DFT results

Cu2WTa (space group Pm) / OFR2 / unit cell volume: 56.28 Å³ / number of atoms in the cell: 4
GaAgSTe (space group I212121) / r2SCAN+SOC / volume of the unit cell (16 atoms): 411.5 Å³
AlInSc3N5 (space group Cm) / PET-OMAD-S (machine-learned potential) / unit cell volume: 217.7 Å³ / number of formula units Z: 2
AgZr4 (space group I4/m) / r2SCAN meta-GGA / conventional cell volume (Z = 2): 217.6 Å³ / volume per atom: 21.76 Å³
ZrIr2Pt (space group P4/mmm) / HSE06 hybrid DFT / unit cell volume: 61.83 Å³ / number of atoms in the cell: 4
Ga3Rh2 (space group P-3m1) / DFT (PBE) / volume of the conventional unit cell (5 atoms): 79.70 Å³ / volume per atom: 15.94 Å³
Re2Cr3C4 (space group R3m) / DFT (PBEsol) / unit-cell volume (hexagonal axes): 249.8 Å³ / number of atoms in the cell: 27 / volume per atom: 9.250 Å³
Mg2Cd3Te5 (space group I-4m2) / r2SCAN meta-GGA / unit-cell volume (20 atoms): 693.1 Å³
ZrY2C3 (space group C2/m) / HSE06 hybrid DFT / unit cell volume (12 atoms): 180.4 Å³ / volume per atom: 15.03 Å³
MoTi15AgY15O56 (space group R-3m) / r2SCAN meta-GGA / unit cell volume (hexagonal axes): 3110 Å³ / number of formula units Z: 3
AlGaPSb (space group Pmm2) / DFT (PBE) / conventional cell volume (4 atoms): 100.8 Å³ / volume per atom: 25.19 Å³
CsAsS3 (space group Immm) / PET-MAD-S 1.6 (machine-learned potential) / conventional cell volume: 643.0 Å³ / number of formula units Z: 4
klockmannite CuSe / DFT (PBE) / cell volume V (12 atoms): 245.5 Å³ / volume per atom: 20.46 Å³
W2ScN5 (space group R32) / r2SCAN meta-GGA / unit cell volume (hexagonal axes, Z = 3): 388.1 Å³
AlGa5Sb6 (space group P3m1) / DFT (PBE) / unit-cell volume: 361.3 Å³ / number of formula units Z: 1 / volume per atom: 30.10 Å³
CuBa2O2F2 (space group I4/mmm) / r2SCAN meta-GGA / cell volume V (14 atoms): 223.6 Å³
(HF)4(ClF) (space group Cm) / r2SCAN+D4 / volume of the unit cell (Z = 2): 320.6 Å³
Sn3Ti2Sc3 (space group P63/mcm) / DFT (PBE) / cell volume V (16 atoms): 344.2 Å³
Al2GaInSb4 (space group P222) / DFT (PBEsol) / unit cell volume: 191.2 Å³ / number of atoms in the cell: 8 / volume per atom: 23.89 Å³
Nb (space group Im-3m) / DFT (PBEsol) / volume of the conventional unit cell: 34.92 Å³ / number of atoms in the cell: 2
SnZnNb4C2 (space group P-6m2) / PET-MAD-S 1.6 (machine-learned potential) / unit-cell volume (8 atoms): 120.8 Å³ / volume per atom: 15.09 Å³
SnRbCsI6 (space group F-43m) / MACE-MPA-0 (machine-learned potential) / unit cell volume: 1701 Å³ / number of formula units Z: 4
Au4NaKRb2Se2S2 (space group Imm2) / PBE0 / conventional cell volume: 748.2 Å³ / number of atoms in the cell: 24
SrGeTa2O8 (space group C2/m) / r2SCAN meta-GGA / volume of the unit cell: 360.0 Å³ / number of atoms in the cell: 24 / volume per atom: 15.00 Å³
AgPdSr2N (space group P4/mmm) / PET-OMAD-S (machine-learned potential) / volume of the unit cell: 108.8 Å³ / number of formula units Z: 1
In2MgSe4 (space group C2/m) / r2SCAN meta-GGA / volume of the conventional unit cell: 1181 Å³ / number of atoms in the cell: 42
MnNiTeO6 (space group P312) / r2SCAN+U / unit cell volume (9 atoms): 90.90 Å³ / volume per atom: 10.10 Å³
GeTe (space group Cmc21) / r2SCAN+D4 / unit cell volume: 229.8 Å³ / number of formula units Z: 4
Cs2Ge2S5 (space group C2/c) / r2SCAN+rVV10 / volume of the conventional unit cell (72 atoms): 2236 Å³
Al2ScN3 (space group P3m1) / CHGNet 0.3.0+D3(BJ) (machine-learned potential) / volume of the unit cell (Z = 1): 69.86 Å³
Mo3Nb5 (space group P4/mmm) / vdW-DF3-opt1 / cell volume: 133.5 Å³ / number of formula units Z: 1
AuVO3 (space group R-3) / r2SCAN meta-GGA / conventional cell volume (hexagonal axes, 30 atoms): 364.3 Å³